triclinic F4O12Te7 in P1, #1
functional: r2SCAN meta-GGA
magnetic moment: 0.00 μB/formula unit

orthorhombic SiTe in Cmcm, #63
functional: optB86b-vdW
total magnetic moment: 0.00 μB per formula unit